First-principles data

| Compound | Space group | Method | Differential Raman cross section per unit volume of the strongest line [×10⁻⁹ per cm per sr] | Raman scattering efficiency dS/dΩ summed over all modes [×10⁻⁹ per cm per sr] |
|---|---|---|---|---|
| SrVHO2 | P4/mmm | DFT-r2SCAN | 0 | 0 |
| Ni7Si | Fm-3m | DFT-r2SCAN | 0 | 0 |
| TiW7 | Im-3m | DFT-r2SCAN | 0 | 0 |
| Co4N (tetracobalt nitride) | Pm-3m | DFT-r2SCAN | 0 | 0 |